Computed values

crystal, space group, method, result
Ta2PtAl3, "R-3m, no. 166", PET-MAD-S 1.6 (machine-learned potential), "unit-cell volume (hexagonal axes, 18 atoms) 277.7 Å³; volume per atom 15.43 Å³"
YHBr2, P63/mmc, vdW-DF-C09, cell volume (8 atoms) 170.1 Å³
B4PAsBiSb, Pm, DFT-HSE06, conventional cell volume (Z = 2) 251.1 Å³
K2CdGeCl6, "R3, no. 146", AM05, "volume of the unit cell (hexagonal axes, 30 atoms) 829.0 Å³"